{"compound": "Zn2Sn3O8", "space_group": "C2/m", "method": "DFT-r2SCAN", "volume of the conventional unit cell [Å³]": 321.1, "number of atoms in the cell": 26, "volume per atom [Å³]": 12.35}